Simulation summary

[DFT (r2SCAN)] Cu3O4S4Y4 (space group #121): total spin moment = 0.00 μB/formula unit